{"compound": "calcite-type InBO3", "space_group": "R-3c", "method": "r2SCAN+rVV10", "M_tot per f.u. [μB]": 0.00}
{"compound": "monoclinic VPt2O6", "space_group": "C2/m, #12", "method": "r2SCAN+U", "remark": "the magnetic order is undecided", "total magnetic moment [μB/formula unit]": 0.33}